First-principles data

- SnNb₂Ti (Ama2, #40): r2SCAN meta-GGA number of electrons in occupied 3d states per Ti atom 2.8, titanium 3d band centre (filled states only, Fermi level at zero) -1.35 eV, number of electrons in occupied 4d states per Nb atom 4.4, niobium 4d band centre (filled states only, Fermi level at zero) -1.75 eV, number of electrons in occupied 5s states per Sn atom 1.2, tin 5s band centre (filled states only, Fermi level at zero) -8.33 eV